{"compound": "hexagonal CsCrCl₃", "space_group": "No. 194", "method": "PBE", "maximum local magnetic moment [μ_B]": 3.39, "Js [T]": 0.00, "energy gain of the FM state over the most stable alternative spin configuration [meV per magnetic atom]": -28, "experiment": "CsCrCl3 (phase not stated): ordered moment = 3.2 μB (for Cr, neutron diffraction)"}
{"compound": "CsNb₃S₆", "space_group": "No. 162", "method": "r2SCAN", "minimum plasma energy over polarizations [eV]": 0.25, "planar-surface αs [%]": 61, "second-highest principal plasma energy divided by the highest": 1, "reflectivity R(λ = 555 nm) [%]": 24, "LSPR quality factor −ε′/ε″ (λ = 555 nm)": 0.00}
{"compound": "RbTe4", "space_group": "P21/c", "method": "r2SCAN+rVV10", "ΔEf [eV atom⁻¹]": -0.4}
{"compound": "PbFCl-type YOCl", "method": "DD-r2SCANH with spin-orbit coupling", "calculated Eg [eV]": 7.5}
{"compound": "L10 TiAl", "system": "(110) surface, 4.0 Å thick film", "method": "PBEsol", "remark": "doubtful: it includes the strain energy of another functional's geometry", "specific surface energy [J/m^2]": 1.9}
{"compound": "3C-SiC", "space_group": "F-43m", "method": "GW (G0W0 from PBE)", "calculated direct band gap [eV]": 5.617, "experiment": "smallest direct gap = 6.0 eV (cubic, 300 K)"}
{"compound": "Mg₂Cu₂GaAl", "space_group": "No. 63", "system": "(001) surface", "method": "RPBE", "H adsorption energy (RPBE) [eV]": 0.02, "ΔE_ads(CH₃) at the RPBE level [eV]": 0.70, "ΔE_H* − ΔE_CH₃* from RPBE [eV]": -0.69}
{"compound": "BiMgI2", "space_group": "R-3m", "method": "rev-vdW-DF2", "mass density [g/cm³]": 5.58}